Calculated properties

Q: What does r²SCAN+rVV10 give for Bi (space group Im-3m, no. 229)?
A: The interband part of Im ε(ω) at a photon energy of 0.5 eV is 11, the interband part of Im ε(ω) at a photon energy of 0.75 eV is 15, the interband part of Im ε(ω) at a photon energy of 1 eV is 24, the interband part of Im ε(ω) at a photon energy of 1.25 eV is 24, the interband part of Im ε(ω) at a photon energy of 1.5 eV is 18 and the interband part of Im ε(ω) at a photon energy of 2 eV is 18.

Task: estimate the r2SCAN result for ordered YAs0.25P0.75 (space group Cmmm, no. 65).
Answer: interband part of Im ε(ω) at a photon energy of 0.5 eV 0.61, interband part of Im ε(ω) at a photon energy of 0.75 eV 0.63, interband part of Im ε(ω) at a photon energy of 1 eV 7.1, interband part of Im ε(ω) at a photon energy of 1.25 eV 10, interband part of Im ε(ω) at a photon energy of 1.5 eV 11 and interband part of Im ε(ω) at a photon energy of 2 eV 10

Task: estimate the r2SCAN result for YRuIrGa2 (space group I-4m2).
Answer: interband part of Im ε(ω) at a photon energy of 0.5 eV 108, interband part of Im ε(ω) at a photon energy of 0.75 eV 64, interband part of Im ε(ω) at a photon energy of 1 eV 30, interband part of Im ε(ω) at a photon energy of 1.25 eV 19, interband part of Im ε(ω) at a photon energy of 1.5 eV 18 and interband part of Im ε(ω) at a photon energy of 2 eV 18

Q: What does r2SCAN give for Ca2Pt4Sn3Bi (space group P-4m2, no. 115)?
A: The interband part of Im ε(ω) at a photon energy of 0.5 eV is 78, the interband part of Im ε(ω) at a photon energy of 0.75 eV is 53, the interband part of Im ε(ω) at a photon energy of 1 eV is 41, the interband part of Im ε(ω) at a photon energy of 1.25 eV is 26, the interband part of Im ε(ω) at a photon energy of 1.5 eV is 17 and the interband part of Im ε(ω) at a photon energy of 2 eV is 12.